DFT results

Task: estimate the r²SCAN result for SrIrPdGa2 in P4/nmm.
Answer: nearest neighbours (Ir–Ga) 2.49 Å, nearest neighbours (Pd–Ga) 2.54 Å and nearest neighbours (Sr–Ir) 3.26 Å

Task: estimate the r²SCAN result for Ga₅La₂Pd₄ in Fmmm, No. 69.
Answer: nearest neighbours (Pd–Ga) 2.52 Å and nearest neighbours (La–Pd) 3.13 Å